Calculated properties

RuAl [P63/mmc]; rev-vdW-DF2; density of states within about 0.2 eV of the Fermi level: 0.700 states/eV per atom; mean Fermi velocity: 4.438 10⁵ m/s
Li2AgAl [F-43m]; LDA (VWN); density of states within about 0.2 eV of the Fermi level: 0.323 states/eV per atom; mean Fermi velocity: 9.931 10⁵ m/s